MACE-MPA-0 (machine-learned potential) run on orthorhombic IrLa4Lu2Te2 (space group Amm2) finished: cell volume (Z = 2) = 521.0 Å³
DFT (r2SCAN) run on tetragonal CoIn5Yb (space group P4/mmm) finished: cell volume = 153.3 Å³, number of atoms in the cell = 7
DFT (PBE) run on BaCd3Te4 (space group Pm-3m) finished: cell volume = 271.3 Å³, number of formula units Z = 1, volume per atom = 33.91 Å³
CHGNet 0.3.0+D3(BJ) (machine-learned potential) run on β-NaFeO2-type magnesium silicon nitride finished: cell volume = 168.8 Å³, number of formula units Z = 4
DFT (r2SCAN) run on monoclinic GeMgO8Si2Zn (space group Cm) finished: cell volume (26 atoms) = 276.1 Å³, volume per atom = 10.62 Å³
PBEsol+D3(BJ) run on rhombohedral ordered Ca2NCl0.5I0.5 (space group R-3m) finished: cell volume (hexagonal axes, 24 atoms) = 465.9 Å³
r2SCAN+rVV10 run on monoclinic K2Pu2S6U (space group C2/m) finished: cell volume = 636.7 Å³, number of atoms in the cell = 22
BEEF-vdW run on TiZnAl2 (space group I4/mmm) finished: cell volume = 128.1 Å³, number of atoms in the cell = 8
r2SCAN+rVV10 run on monoclinic BrCl3CsInRb2 (space group Pm) finished: cell volume = 296.5 Å³, number of atoms in the cell = 8, volume per atom = 37.06 Å³
r2SCAN+rVV10 run on rhombohedral tricalcium aluminate (space group R-3) finished: cell volume (hexagonal axes) = 1346 Å³, number of formula units Z = 9
hybrid DFT (HSE06) run on tetragonal CGeSi2 (space group P-4m2) finished: cell volume = 120.2 Å³, number of formula units Z = 2
N12 run on orthorhombic CuLa2Si (space group Amm2) finished: cell volume = 194.0 Å³, number of atoms in the cell = 8, volume per atom = 24.25 Å³